Simulation summary

Compound	Space group	System	Method	Frequency of the lowest Γ-point optical mode (negative values denote imaginary frequencies) [cm⁻¹]
Co2Ni2GeSi	P4mm	-	DFT (PBEsol)	111.1
CdZn3Se3Te	Cm	-3% [001] uniaxial strain	DFT (r2SCAN)	32.42